Simulation summary

We ran r²SCAN with HSE06 band edges on Ni on Mg's site in Mg2ZnSe2S (space group Cmc21) and found that its zero-phonon transition energy for hole capture by the q = -1 defect is 2.54 eV, its relaxation energy for hole capture in charge state -1 is 0.27 eV, its mean energy of the phonons coupled to hole capture by a centre of charge -1 is 31 meV, its S (Huang–Rhys, lower bound) for h⁺ capture at q = -1 is 8.6, its classical barrier height E$_{b}$ for nonradiative h⁺ capture at q = -1 is 4.84 eV and its peak photon energy emitted if hole capture by the -1 charge state is radiative is 2.28 eV. We ran DFT-PBEsol on Sn$_{4}$SSe$_{2}$Te (space group R3m, rhombohedral) (remark: doubtful: the gap is so narrow that the bands may be inverted) and found that its electron band mass is 0.12 m_e. We ran r²SCAN+rVV10 on Rb$_{2}$CrSe$_{2}$ (space group Ibam, orthorhombic) and found that its electron band mass is 9.90 m_e. We ran hybrid DFT (HSE06) on PtRuCuAl3 (space group Pmm2) and found that its near-Fermi-level density of states (DOS, window half-width ≈ 0.2 eV) is 0.415 states/eV per atom.